DFT results

According to r²SCAN, tetragonal WMo14Al in No. 123 has a unscreened plasma energy of free electrons of 4.54 eV, a lowest plasmon of 15.70 eV, a plasmonic quality −ε1/ε2 at 633 nm of 0.14, a sunlight absorbed by an opaque piece of 34 %, a daylight through a 10 nm film of 16 % and a width of hyperbolic range of 0.00 eV.
According to r²SCAN, ScNbS4 in P2/c has an energy of formation of -1.42 eV/atom.
At the HSE level, the orthorhombic WAlO4 (010) surface in No. 65 (10.0 Å thick film) (remark: doubtful: it includes the strain energy of another functional's geometry) shows a surface energy of 0.88 J/m2.
According to HSE, hexagonal NaNd3GeS7 in No. 173 has an electronic permittivity of 6.17, a refractive index of 2.48, a birefringence of 0.033, a reflectance below the gap of 0.182 and an electronic polarisability of 40.4 Å³ per formula unit.
According to r2SCAN+rVV10, Ga2SnSe3 in R3m has a volume of 27.0 Å³/atom.
According to r²SCAN, Cu2NiSbS4 in I-42m has a net moment of 0.00 μB/atom.
According to r²SCAN, orthorhombic CsCaScF6 in No. 74 has an energy above hull of 36 meV/atom, a cohesive energy of 5.32 eV/atom and a density of 3.21 g/cm³.
According to r2SCAN+rVV10, triclinic KSbSeS in No. 2 has an elastic constant (C11) of 38.9 GPa, an elastic constant (C12) of 6.8 GPa, an elastic constant (C13) of 9.9 GPa, an elastic constant (C22) of 36.8 GPa, an elastic constant (C23) of 10.0 GPa and an elastic constant (C33) of 65.5 GPa.
According to Boltzmann equation in r2SCAN, monoclinic Cs6Ti2O7 in No. 14 (temperature: 300) has a mean width of the phonons, as a share of their frequency, at 300 K by the Boltzmann equation in r2SCAN of 9.67 %.
At the r2SCAN+SOC level, Bi4Se3S3 in Pmc21 (remark: The undoped crystal's own electrons and holes change the coefficient by 10 μV/K or more up to 10¹⁹ per cm³ at 900 K, and the second set's often at heavier doping and lower temperature too. Those values hang on the gap, and on giving electrons and holes the same relaxation time. r2SCAN usually makes a gap too narrow. HSE06 gives these bands a gap of 1.11 eV) shows a undoped conductivity over relaxation time (a, 600 K) of 0.0014 ×10¹⁸ per Ω m s, a undoped conductivity over relaxation time (a, 900 K) of 0.046 ×10¹⁸ per Ω m s, a undoped conductivity over relaxation time (b, 600 K) of 0.0011 ×10¹⁸ per Ω m s, a undoped conductivity over relaxation time (b, 900 K) of 0.029 ×10¹⁸ per Ω m s, a undoped conductivity over relaxation time (c, 600 K) of 0.0011 ×10¹⁸ per Ω m s and a undoped conductivity over relaxation time (c, 900 K) of 0.028 ×10¹⁸ per Ω m s.
At the r²SCAN level, tetragonal Ti3CuGa2 in No. 123 shows a bulk modulus of 129 GPa.
At the r2SCAN+rVV10 shifted to the HSE06 gap level, Na2HgSnSe4 in I-4 shows a calculated onset above band gap of 0.09 eV, an onset of direct absorption at 10 per μm of 2.85 eV, a direct absorption at 589 nm of 1.4 per μm and an efficiency of an ideal solar cell 0.5 μm thick by direct absorption of 20.9 %.